DFT results

| Crystal | Space group | Functional | Result |
|---|---|---|---|
| VFe2Rh | P4/mmm, tetragonal | r2SCAN | V 3d contribution to N(EF) in states per eV per V atom 0.72; Fe 3d contribution to N(EF) in states per eV per Fe atom 0.76; Rh 4d contribution to N(EF) in states per eV per Rh atom 0.38 |
| Ni2RhCu5 | C2/m | r2SCAN | Ni 3d contribution to N(EF) in states per eV per Ni atom 1.59; Rh 4d contribution to N(EF) in states per eV per Rh atom 1.96; Cu 3d contribution to N(EF) in states per eV per Cu atom 0.27 |
| Mg2NiPdAs2 | Ibam, orthorhombic | r2SCAN | Ni 3d contribution to N(EF) in states per eV per Ni atom 0.78; Pd 4d contribution to N(EF) in states per eV per Pd atom 0.30; As 4s contribution to N(EF) in states per eV per As atom 0.019; As 4p contribution to N(EF) in states per eV per As atom 0.47 |
| CaFe2AsN | Cmcm, orthorhombic | r2SCAN | Ca 3d contribution to N(EF) in states per eV per Ca atom 0.017; Fe 3d contribution to N(EF) in states per eV per Fe atom 0.12; As 4s contribution to N(EF) in states per eV per As atom 0.002; As 4p contribution to N(EF) in states per eV per As atom 0.014; N 2p contribution to N(EF) in states per eV per N atom 0.026 |
| Co5Al | C2/m | r2SCAN | Co 3d contribution to N(EF) in states per eV per Co atom 0.89; Al 3p contribution to N(EF) in states per eV per Al atom 0.22 |
| TiAgAuZn | F-43m, cubic | r2SCAN | Ti 3d contribution to N(EF) in states per eV per Ti atom 1.31; Ag 4d contribution to N(EF) in states per eV per Ag atom 0.076; Au 5d contribution to N(EF) in states per eV per Au atom 0.083; Zn 3d contribution to N(EF) in states per eV per Zn atom 0.006 |
| Ba3Sr3Ca | C2/m | r2SCAN | Ba 5d contribution to N(EF) in states per eV per Ba atom 1.12; Sr 4d contribution to N(EF) in states per eV per Sr atom 0.81; Ca 3d contribution to N(EF) in states per eV per Ca atom 0.53 |
| LaCu2SbAs | P4/nmm, tetragonal | r2SCAN | As 4p contribution to N(EF) in states per eV per As atom 0.35 |
| Y3Pd3Zn | Cmcm, orthorhombic | r2SCAN | Y 4d contribution to N(EF) in states per eV per Y atom 0.90; Pd 4d contribution to N(EF) in states per eV per Pd atom 0.16; Zn 3d contribution to N(EF) in states per eV per Zn atom 0.007 |
| La5Pt5Au2 | C2/m, monoclinic | r2SCAN | La 5d contribution to N(EF) in states per eV per La atom 0.75; La 4f contribution to N(EF) in states per eV per La atom 0.079; Pt 5d contribution to N(EF) in states per eV per Pt atom 0.16; Au 5d contribution to N(EF) in states per eV per Au atom 0.064 |
| LaNi3Ga2 | P6/mmm, hexagonal | r2SCAN | La 5d contribution to N(EF) in states per eV per La atom 0.66; La 4f contribution to N(EF) in states per eV per La atom 0.064; Ni 3d contribution to N(EF) in states per eV per Ni atom 0.45; Ga 4s contribution to N(EF) in states per eV per Ga atom 0.034; Ga 4p contribution to N(EF) in states per eV per Ga atom 0.31 |
| FeRh3Zn2 | P4/mmm, tetragonal | r2SCAN | Fe 3d contribution to N(EF) in states per eV per Fe atom 0.14; Rh 4d contribution to N(EF) in states per eV per Rh atom 0.33; Zn 3d contribution to N(EF) in states per eV per Zn atom 0.015 |